* NbC/(AlN)_10/GaN heterostructure (ε = −0.5%, In position: channel plane 4): PBEsol (remark: planes in order from the GaN) sheet carrier density 15.8 10¹²/cm², minimum nitride-plane buckling 0.57 Å, 2DEG depth z_2DEG 7.76 Å, energy difference between subbands 1.03 eV